tetragonal Ag2Ga2Bi (space group No. 127)
functional: r²SCAN
CIELAB lightness: 92
redness (a*): 0.00
b* (CIELAB color): 1
C*: 1

hexagonal GdZnGa (space group No. 194), (0001) surface plane
functional: r²SCAN
surface energy σ: 1.20 J/m2

hexagonal IrAl3 (space group No. 194)
functional: r²SCAN
D(EF) with spin-orbit interaction: 0.23 per eV per atom
E_coh (SOC): 5.03 eV per atom

monoclinic Au4In3Sn3 (space group No. 8)
functional: r²SCAN
average volume per atom: 23.6 Å³/atom